Simulation summary

1. scandium aluminum nitride (ScAlN2) [#156]: DFT-PBEsol unit-cell volume 146.9 Å³, number of formula units Z 3
2. Co2RuNi2Al5 [P4mm]: SevenNet-l3i5 (machine-learned potential) cell volume (10 atoms) 122.9 Å³
3. thallium mercury tin telluride (Tl2HgSnTe4) [#121]: r²SCAN+rVV10 unit cell volume 520.8 Å³, number of formula units Z 2
4. K2Li2HfTiN4 [I-42m]: PET-OMat-S (machine-learned potential) unit cell volume 330.5 Å³, number of atoms in the cell 20, volume per atom 16.53 Å³
5. BaCaTi2O6 [Pmc21]: r²SCAN+rVV10 volume of the unit cell 241.6 Å³, number of formula units Z 2
6. Ga4SeS3 [P3m1]: r²SCAN+D3(BJ) unit cell volume 178.8 Å³, number of formula units Z 1
7. Mg2PBr [R3m]: PBE+D3 unit cell volume (hexagonal axes) 328.8 Å³, number of formula units Z 3, volume per atom 27.40 Å³
8. rubidium cerium palladium telluride (RbCePdTe3) [#11]: r²SCAN+rVV10 conventional cell volume (12 atoms) 420.0 Å³, volume per atom 35.00 Å³
9. magnesium hafnium oxide (MgHf2O5) [#63]: MACE-MPA-0+D3(BJ) (machine-learned potential) volume of the conventional unit cell 426.4 Å³, number of formula units Z 4
10. Sc2VAsO8 [#119]: DFT-r2SCAN cell volume (Z = 2) 281.4 Å³, volume per atom 11.73 Å³
11. intermetallic HfRhIn [#216]: DFT-r2SCAN volume of the unit cell (Z = 4) 253.0 Å³
12. cesium potassium zirconium bromide (CsK2ZrBr8) [#10]: r²SCAN+rVV10 volume of the unit cell 460.8 Å³, number of atoms in the cell 12
13. PdTiO2 [Pmma]: r²SCAN+U+rVV10 unit cell volume (32 atoms) 396.5 Å³
14. La2RhIr3Si4 [Ibam]: DFT-r2SCAN volume of the conventional unit cell (Z = 4) 706.0 Å³
15. intermetallic Ho2OsGa6 [#225]: DFT-r2SCAN unit cell volume (Z = 4) 655.9 Å³
16. intermetallic Ag7In [#225]: DFT-PBEsol cell volume V 549.8 Å³, number of atoms in the cell 32
17. tantalum arsenide (TaAs) [#187]: DFT (LDA) unit-cell volume 33.42 Å³, number of atoms in the cell 2
18. Ti3Al4 [I4/mmm]: DFT-PBEsol cell volume V 223.6 Å³, number of formula units Z 2
19. Li2HgGeS2Te2 [#42]: DFT-PBEsol conventional cell volume 805.6 Å³, number of atoms in the cell 32
20. Cu6AlGe [P-6m2]: DFT-PBEsol cell volume V 96.86 Å³, number of atoms in the cell 8
21. indium gallium vanadium oxide (InGaV2O8) [#12]: DFT-r2SCAN cell volume V (24 atoms) 299.1 Å³
22. Tl3IBr2 [Immm]: SevenNet-l3i5 (machine-learned potential) volume of the unit cell (12 atoms) 487.2 Å³
23. Ga [#220]: SevenNet-l3i5 (machine-learned potential) cell volume (12 atoms) 228.1 Å³, volume per atom 19.01 Å³
24. tantalum niobium carbide (Ta4Nb2C3) [#156]: DFT (LDA) unit cell volume 120.6 Å³, number of atoms in the cell 9
25. aluminum tin niobium oxide (AlSn2NbO6) [#146]: DFT-r2SCAN unit cell volume (hexagonal axes) 484.2 Å³, number of atoms in the cell 30, volume per atom 16.14 Å³
26. BaCu2Si [Pmmn]: optB88-vdW unit-cell volume (Z = 2) 170.2 Å³
27. tantalum niobium mercury carbide (Ta4Nb2Hg2C3) [#166]: DFT-r2SCAN unit cell volume (hexagonal axes) 500.6 Å³, number of atoms in the cell 33, volume per atom 15.17 Å³
28. intermetallic LaYAgCu [#99]: DFT-r2SCAN cell volume 96.03 Å³, number of formula units Z 1
29. intermetallic TiV [#187]: MEAM (force field) volume of the conventional unit cell (Z = 1) 32.77 Å³
30. Sc5Ga3N8 [Cmmm]: DFT-PBEsol conventional cell volume 340.7 Å³, number of formula units Z 2
31. MgCd2ZnTe3S [#1]: DFT-PBEsol volume of the conventional unit cell 236.9 Å³, number of formula units Z 1
32. BaAg3In [I4mm]: DFT-HSE06 unit-cell volume (Z = 2) 268.9 Å³